Simulation summary

Within r2SCAN+rVV10, Tl₂PdI₂Br₄ [C2/m, monoclinic] is found to have a field gradient Vzz (Br) of 47.9 ×10²¹ V/m², a field gradient's asymmetry (Br) of 0.12, a quadrupole coupling size (Br) of 358 MHz and a highest NQR line (Br) of 179 MHz.
Within r2SCAN+rVV10, K₂ZrSnTe₄ [P2/m, monoclinic] is found to have a field gradient Vzz (Zr) of -6.01 ×10²¹ V/m², a field gradient's asymmetry (Zr) of 0.04, a quadrupole coupling size (Zr) of 25.6 MHz, a highest NQR line (Zr) of 7.67 MHz, a field gradient Vzz (Sn) of 1.94 ×10²¹ V/m² and a field gradient's asymmetry (Sn) of 0.19.
BaTi₁₀O₂₀ [P-1, triclinic] was studied in r2SCAN+U, where its field gradient Vzz (Ba) equals 5.77 ×10²¹ V/m², its field gradient's asymmetry (Ba) equals 0.23, its quadrupole coupling size (Ba) equals 32.9 MHz and its highest NQR line (Ba) equals 16.6 MHz.
GaMoSbO6 [P42nm] was studied in DFT (r2SCAN), where its field gradient Vzz (Ga) equals 2.53 ×10²¹ V/m², its field gradient's asymmetry (Ga) equals 0.13, its quadrupole coupling size (Ga) equals 10.5 MHz, its highest NQR line (Ga) equals 5.25 MHz, its field gradient Vzz (Mo) equals -15.6 ×10²¹ V/m² and its field gradient's asymmetry (Mo) equals 0.64.